La3AgGeS7 [P63], hole carriers by r2SCAN + spin-orbit coupling => peak τ-scaled power factor σS²/τ at room temperature 7.5 ×10¹⁰ W/(m K² s), peak τ-scaled power factor σS²/τ at 600 K 12 ×10¹⁰ W/(m K² s), peak τ-scaled power factor σS²/τ at 900 K 14 ×10¹⁰ W/(m K² s)
CuSnIrS4 [Imma], n-type carriers by HSE06 + spin-orbit coupling => (PF/τ)_max (600 K, abs(S) ≥ 100 μV/K) 8.9 ×10¹⁰ W/(m K² s), (PF/τ)_max (900 K, abs(S) ≥ 100 μV/K) 20 ×10¹⁰ W/(m K² s)
Sr6SeS5 [C2/m], n-type carriers by HSE06 + spin-orbit coupling => peak τ-scaled power factor σS²/τ at room temperature 10 ×10¹⁰ W/(m K² s), peak τ-scaled power factor σS²/τ at 600 K 28 ×10¹⁰ W/(m K² s), peak τ-scaled power factor σS²/τ at 900 K 49 ×10¹⁰ W/(m K² s)
BaSr(O2)2 [C2/m], n-type carriers by HSE06 + spin-orbit coupling => peak τ-scaled power factor σS²/τ at room temperature 22 ×10¹⁰ W/(m K² s), peak τ-scaled power factor σS²/τ at 600 K 59 ×10¹⁰ W/(m K² s), peak τ-scaled power factor σS²/τ at 900 K 99 ×10¹⁰ W/(m K² s)
MgCd7O8 [P3m1], n-type carriers by r2SCAN + spin-orbit coupling (remark: The undoped crystal's own electrons and holes change the coefficient by 10 μV/K or more up to 10¹⁸ per cm³ at 600 K and up to 10¹⁹ at 900 K, and the second set's often at heavier doping and lower temperature too. Those values hang on the gap, and on giving electrons and holes the same relaxation time. r2SCAN usually makes a gap too narrow. HSE06 gives these bands a gap of 1.45 eV) => peak τ-scaled power factor σS²/τ at room temperature 1.4 ×10¹⁰ W/(m K² s), peak τ-scaled power factor σS²/τ at 600 K 3.9 ×10¹⁰ W/(m K² s), peak τ-scaled power factor σS²/τ at 900 K 7.1 ×10¹⁰ W/(m K² s)
Li2Ta4O11 [R-3c], holes by r2SCAN + spin-orbit coupling => peak τ-scaled power factor σS²/τ at room temperature 7.2 ×10¹⁰ W/(m K² s), peak τ-scaled power factor σS²/τ at 600 K 17 ×10¹⁰ W/(m K² s), peak τ-scaled power factor σS²/τ at 900 K 21 ×10¹⁰ W/(m K² s)
AgCu2SbS4 [I-42m], electrons by HSE06 + spin-orbit coupling => (PF/τ)_max (300 K, abs(S) ≥ 100 μV/K) 1.4 ×10¹⁰ W/(m K² s), (PF/τ)_max (600 K, abs(S) ≥ 100 μV/K) 8.8 ×10¹⁰ W/(m K² s)
Bi3ScO6 [R-3], holes by r2SCAN + spin-orbit coupling => peak τ-scaled power factor σS²/τ at room temperature 12 ×10¹⁰ W/(m K² s), peak τ-scaled power factor σS²/τ at 600 K 15 ×10¹⁰ W/(m K² s), peak τ-scaled power factor σS²/τ at 900 K 16 ×10¹⁰ W/(m K² s)
Cd2GeAs4 [Pnma], hole carriers by HSE06 + spin-orbit coupling => (PF/τ)_max (300 K, abs(S) ≥ 100 μV/K) 3.0 ×10¹⁰ W/(m K² s), (PF/τ)_max (600 K, abs(S) ≥ 100 μV/K) 17 ×10¹⁰ W/(m K² s)
Ca2PN3 [Cmce], hole carriers by HSE06 + spin-orbit coupling => peak τ-scaled power factor σS²/τ at room temperature 12 ×10¹⁰ W/(m K² s), peak τ-scaled power factor σS²/τ at 600 K 26 ×10¹⁰ W/(m K² s), peak τ-scaled power factor σS²/τ at 900 K 39 ×10¹⁰ W/(m K² s)
TlAgSe [Pnma], hole carriers by HSE06 + spin-orbit coupling => peak τ-scaled power factor σS²/τ at room temperature 16 ×10¹⁰ W/(m K² s), peak τ-scaled power factor σS²/τ at 600 K 43 ×10¹⁰ W/(m K² s), peak τ-scaled power factor σS²/τ at 900 K 75 ×10¹⁰ W/(m K² s)
BiAsS3 [Pnma], hole carriers by r2SCAN + spin-orbit coupling (remark: The undoped crystal's own electrons and holes change the coefficient by 10 μV/K or more up to 10¹⁹ per cm³ at 900 K, and the second set's often at heavier doping and lower temperature too. Those values hang on the gap, and on giving electrons and holes the same relaxation time. r2SCAN usually makes a gap too narrow. HSE06 gives these bands a gap of 1.29 eV) => peak τ-scaled power factor σS²/τ at room temperature 16 ×10¹⁰ W/(m K² s), peak τ-scaled power factor σS²/τ at 600 K 28 ×10¹⁰ W/(m K² s), peak τ-scaled power factor σS²/τ at 900 K 35 ×10¹⁰ W/(m K² s)
HfSiO4 [I41/amd], n-type carriers by r2SCAN + spin-orbit coupling => peak τ-scaled power factor σS²/τ at room temperature 37 ×10¹⁰ W/(m K² s), peak τ-scaled power factor σS²/τ at 600 K 57 ×10¹⁰ W/(m K² s), peak τ-scaled power factor σS²/τ at 900 K 62 ×10¹⁰ W/(m K² s)
mullite-type PbAlO(BO3), hole carriers by r2SCAN + spin-orbit coupling => peak τ-scaled power factor σS²/τ at room temperature 5.2 ×10¹⁰ W/(m K² s), peak τ-scaled power factor σS²/τ at 600 K 14 ×10¹⁰ W/(m K² s), peak τ-scaled power factor σS²/τ at 900 K 22 ×10¹⁰ W/(m K² s)
ThGa2 [I41/amd], hole carriers by HSE06 + spin-orbit coupling => peak τ-scaled power factor σS²/τ at room temperature 41 ×10¹⁰ W/(m K² s), peak τ-scaled power factor σS²/τ at 600 K 93 ×10¹⁰ W/(m K² s), peak τ-scaled power factor σS²/τ at 900 K 110 ×10¹⁰ W/(m K² s)
Cu2ZnSiSe4 [I-4], electrons by r2SCAN + spin-orbit coupling => peak τ-scaled power factor σS²/τ at room temperature 3.3 ×10¹⁰ W/(m K² s), peak τ-scaled power factor σS²/τ at 600 K 11 ×10¹⁰ W/(m K² s), peak τ-scaled power factor σS²/τ at 900 K 24 ×10¹⁰ W/(m K² s)
CuSe2Cl [P21/c], n-type carriers by r2SCAN + spin-orbit coupling (remark: The undoped crystal's own electrons and holes change the coefficient by 10 μV/K or more up to 10¹⁸ per cm³ at 600 K and up to 10¹⁹ at 900 K, and the second set's often at heavier doping and lower temperature too. Those values hang on the gap, and on giving electrons and holes the same relaxation time. r2SCAN usually makes a gap too narrow) => peak τ-scaled power factor σS²/τ at room temperature 4.1 ×10¹⁰ W/(m K² s), peak τ-scaled power factor σS²/τ at 600 K 11 ×10¹⁰ W/(m K² s), peak τ-scaled power factor σS²/τ at 900 K 18 ×10¹⁰ W/(m K² s)
ZnInGaO4 [R3m], hole carriers by r2SCAN + spin-orbit coupling => peak τ-scaled power factor σS²/τ at room temperature 11 ×10¹⁰ W/(m K² s), peak τ-scaled power factor σS²/τ at 600 K 23 ×10¹⁰ W/(m K² s), peak τ-scaled power factor σS²/τ at 900 K 34 ×10¹⁰ W/(m K² s)
Ba4Bi3SbO12 [C2/m], n-type carriers by r2SCAN + spin-orbit coupling (remark: The undoped crystal's own electrons and holes change the coefficient by 10 μV/K or more up to 10¹⁸ per cm³ at 900 K, and the second set's often at heavier doping and lower temperature too. Those values hang on the gap, and on giving electrons and holes the same relaxation time. r2SCAN usually makes a gap too narrow. HSE06 gives these bands a gap of 1.33 eV) => (PF/τ)_max (300 K, abs(S) ≥ 100 μV/K) 8.2 ×10¹⁰ W/(m K² s)
beta-MoSi2, n-type carriers by HSE06 + spin-orbit coupling => peak τ-scaled power factor σS²/τ at room temperature 7.8 ×10¹⁰ W/(m K² s), peak τ-scaled power factor σS²/τ at 600 K 19 ×10¹⁰ W/(m K² s), peak τ-scaled power factor σS²/τ at 900 K 38 ×10¹⁰ W/(m K² s)
rhombohedral Li3In2(PO4)3, n-type carriers by r2SCAN + spin-orbit coupling => peak τ-scaled power factor σS²/τ at room temperature 3.1 ×10¹⁰ W/(m K² s), peak τ-scaled power factor σS²/τ at 600 K 8.5 ×10¹⁰ W/(m K² s), peak τ-scaled power factor σS²/τ at 900 K 15 ×10¹⁰ W/(m K² s)
Sn2P2Se6 [P21/c], n-type carriers by HSE06 + spin-orbit coupling => peak τ-scaled power factor σS²/τ at room temperature 9.1 ×10¹⁰ W/(m K² s), peak τ-scaled power factor σS²/τ at 600 K 19 ×10¹⁰ W/(m K² s), peak τ-scaled power factor σS²/τ at 900 K 29 ×10¹⁰ W/(m K² s)
AlH3 [R-3c], electrons by HSE06 + spin-orbit coupling => peak τ-scaled power factor σS²/τ at room temperature 2.5 ×10¹⁰ W/(m K² s), peak τ-scaled power factor σS²/τ at 600 K 7.0 ×10¹⁰ W/(m K² s), peak τ-scaled power factor σS²/τ at 900 K 13 ×10¹⁰ W/(m K² s)
alpha-Sn2P2O7, n-type carriers by HSE06 + spin-orbit coupling => peak τ-scaled power factor σS²/τ at room temperature 8.6 ×10¹⁰ W/(m K² s), peak τ-scaled power factor σS²/τ at 600 K 24 ×10¹⁰ W/(m K² s), peak τ-scaled power factor σS²/τ at 900 K 36 ×10¹⁰ W/(m K² s)